At the r2SCAN meta-GGA level, La2CuZn3 (Fmmm) shows an E_above_hull of 31 meV per atom, an atomization energy per atom of 3.01 eV/atom, an electronic DOS g(EF) of 0.72 per eV per atom, a γ_band of 10.20 mJ/(mol K²) and a calculated density of 6.73 g/cc.